First-principles data

When Sr2ClF3 in P-3m1, No. 164 is calculated with r2SCAN, the energy above hull is 63 meV/atom, the cohesive energy is 5.12 eV/atom and the density is 4.24 g/cm³.